DFT results

Heusler Fe2TiSn (Fm-3m, #225) was studied in r2SCAN, where its rms displacement along one axis at 0 K (Fe) equals 0.041 Å, its rms displacement along one axis at 0 K (Ti) equals 0.042 Å and its rms displacement along one axis at 0 K (Sn) equals 0.033 Å.
Within r2SCAN+U, spodiosite-type Ca2CrO4Cl is found to have a rms displacement along one axis at 0 K (Ca) of 0.051 Å, a rms displacement along one axis at 0 K (Cr) of 0.039 Å, a rms displacement along one axis at 0 K (Cl) of 0.061 Å and a rms displacement along one axis at 0 K (O) of 0.060 Å.
Within r2SCAN, ScAsO4 (Cmcm, #63) is found to have a rms displacement along one axis at 0 K (Sc) of 0.043 Å, a rms displacement along one axis at 0 K (As) of 0.035 Å and a rms displacement along one axis at 0 K (O) of 0.057 Å.
K2ScSi4O10F (I4/m, #87) was studied in r2SCAN, where its rms displacement along one axis at 0 K (K) equals 0.060 Å, its rms displacement along one axis at 0 K (Sc) equals 0.040 Å, its rms displacement along one axis at 0 K (Si) equals 0.042 Å, its rms displacement along one axis at 0 K (O) equals 0.062 Å and its rms displacement along one axis at 0 K (F) equals 0.070 Å.
InHfTaO6 (P-31c, #163) was studied in r2SCAN, where its rms displacement along one axis at 0 K (In) equals 0.033 Å, its rms displacement along one axis at 0 K (Hf) equals 0.029 Å, its rms displacement along one axis at 0 K (Ta) equals 0.028 Å and its rms displacement along one axis at 0 K (O) equals 0.053 Å.
Within r2SCAN+rVV10, CsHoCoSe3 (Cmcm) is found to have a rms displacement along one axis at 0 K (Cs) of 0.049 Å, a rms displacement along one axis at 0 K (Ho) of 0.036 Å, a rms displacement along one axis at 0 K (Co) of 0.048 Å and a rms displacement along one axis at 0 K (Se) of 0.044 Å.
LiLa2TaO6 (P21/c, #14) was studied in r2SCAN, where its rms displacement along one axis at 0 K (Li) equals 0.094 Å, its rms displacement along one axis at 0 K (La) equals 0.035 Å, its rms displacement along one axis at 0 K (Ta) equals 0.028 Å and its rms displacement along one axis at 0 K (O) equals 0.059 Å.
Within r2SCAN, Rb2PtH4 (P42/mnm, #136) is found to have a rms displacement along one axis at 0 K (Rb) of 0.057 Å, a rms displacement along one axis at 0 K (Pt) of 0.042 Å and a rms displacement along one axis at 0 K (H) of 0.152 Å.
KSmTe2 (R-3m, #166) was studied in r2SCAN+rVV10, where its rms displacement along one axis at 0 K (K) equals 0.064 Å, its rms displacement along one axis at 0 K (Sm) equals 0.039 Å and its rms displacement along one axis at 0 K (Te) equals 0.041 Å.
Within r2SCAN+U, MgNiO2 (R-3m, #166) is found to have a rms displacement along one axis at 0 K (Mg) of 0.047 Å, a rms displacement along one axis at 0 K (Ni) of 0.037 Å and a rms displacement along one axis at 0 K (O) of 0.051 Å.
AgGeTeO6 (C2/c, #15) was studied in r2SCAN, where its rms displacement along one axis at 0 K (Ag) equals 0.037 Å, its rms displacement along one axis at 0 K (Ge) equals 0.035 Å, its rms displacement along one axis at 0 K (Te) equals 0.029 Å and its rms displacement along one axis at 0 K (O) equals 0.054 Å.
apatite-type NaSr3Gd(PO4)3F was studied in r2SCAN, where its rms displacement along one axis at 0 K (Na) equals 0.069 Å, its rms displacement along one axis at 0 K (Sr) equals 0.041 Å, its rms displacement along one axis at 0 K (Gd) equals 0.031 Å, its rms displacement along one axis at 0 K (P) equals 0.040 Å, its rms displacement along one axis at 0 K (O) equals 0.060 Å and its rms displacement along one axis at 0 K (F) equals 0.071 Å.